First-principles data

[MACE-MPA-0 (machine-learned potential)] Ba₂O₆RuTa in #123: conventional cell volume (10 atoms) = 140.2 Å³, volume per atom = 14.02 Å³
[LDA] AlInO₆Sc₂ in #146: unit cell volume (hexagonal axes) = 323.5 Å³, number of formula units Z = 3, volume per atom = 10.78 Å³
[r2SCAN] CaICl in P213: conventional cell volume (12 atoms) = 382.8 Å³
[r2SCAN] InPd₇ in #139: unit cell volume = 246.7 Å³, number of atoms in the cell = 16, volume per atom = 15.42 Å³
[rigid-ion Morse (force field)] Ba₃O₉SnZr₂ in #65: unit cell volume (Z = 2) = 436.0 Å³
[r2SCAN] BiPbPo in #129: unit cell volume = 213.4 Å³, number of formula units Z = 2
[r2SCAN+rVV10] BeCl₄Tl₂ in #62: unit cell volume (28 atoms) = 713.7 Å³
[r2SCAN] Rh2CuNi3 in Cmmm: volume of the conventional unit cell = 144.2 Å³, number of formula units Z = 2
[r2SCAN] Co₃O₄Sr in #123: unit cell volume = 107.9 Å³, number of formula units Z = 1, volume per atom = 13.49 Å³
[PBE] CaO₁₂PbSb₄ in #162: conventional cell volume = 271.4 Å³, number of atoms in the cell = 18, volume per atom = 15.08 Å³
[PBEsol] Cu₂HfSe₅Sr₂ in #12: unit cell volume (Z = 2) = 447.9 Å³
[r2SCAN] NaCuC2 in P4/mmm: unit-cell volume (Z = 1) = 68.16 Å³
[r2SCAN] AgBaInSn₂ in #107: unit cell volume (10 atoms) = 287.1 Å³
[HSE06] Cl₃CsRb₂ in #164: conventional cell volume (Z = 1) = 233.9 Å³, volume per atom = 38.98 Å³
[r2SCAN+U] 1T-Li₂NiO₂: cell volume = 41.55 Å³, number of atoms in the cell = 5, volume per atom = 8.310 Å³
[optB86b-vdW] AsCu₄KS₄ in #4: volume of the unit cell (Z = 2) = 384.6 Å³
[r2SCAN] Ga₂Mg₃Pt₃ in #71: cell volume = 248.6 Å³, number of formula units Z = 2
[PBE] CoNi2Si6 in P-3m1: unit-cell volume (Z = 1) = 118.0 Å³
[r2SCAN] Zr2Pd2Ag in P4/mbm: volume of the conventional unit cell = 187.8 Å³, number of formula units Z = 2
[PBEsol] Mo₄NiTi₅ in #123: cell volume (Z = 1) = 148.5 Å³
[Stillinger-Weber (force field)] Zn2SeTe in R3m: cell volume V (hexagonal axes) = 307.8 Å³, number of formula units Z = 3, volume per atom = 25.65 Å³
[PBEsol] MgZnO2 in Pmmn: cell volume = 76.27 Å³, number of formula units Z = 2
[r2SCAN] CuPd₄V₂ in #71: volume of the unit cell (14 atoms) = 197.3 Å³, volume per atom = 14.09 Å³
[r2SCAN] Cu₃Ga₂Pd₄ in #164: cell volume V = 121.4 Å³, number of atoms in the cell = 9